* Au<sub>2</sub>Ag<sub>6</sub>P (space group Immm): DFT-PBEsol bulk modulus 130 GPa
* Pb<sub>2</sub>UO<sub>2</sub>(PO<sub>4</sub>)<sub>2</sub> (space group P-1): DFT-r2SCAN bulk modulus 45 GPa
* CoPt3 (space group Pm-3m): DFT-r2SCAN bulk modulus 243 GPa
* NaSn<sub>3</sub>P<sub>3</sub> (space group Pmc2<sub>1</sub>): DFT-r2SCAN bulk modulus 28 GPa
* Zr9Mo4O3 (space group P63/mmc): DFT-r2SCAN bulk modulus 165 GPa
* CoW<sub>2</sub>Cl<sub>10</sub> (space group Cc): r2SCAN+U+rVV10 bulk modulus 17 GPa
* PtIn<sub>12</sub>V<sub>3</sub>O<sub>28</sub> (space group P1): DFT-r2SCAN bulk modulus 161 GPa
* Sn15MoTe16 (space group Im-3m): r2SCAN+rVV10 bulk modulus 48 GPa
* Ca3SeO6 (space group R-3): DFT-PBEsol bulk modulus 120 GPa
* LaAuInGa (space group F-43m): DFT-r2SCAN bulk modulus 72 GPa
* Rh<sub>4</sub>Pt<sub>4</sub>In (space group I4/mmm): DFT-r2SCAN bulk modulus 239 GPa
* LaIrZn (space group Pnma): DFT-r2SCAN bulk modulus 102 GPa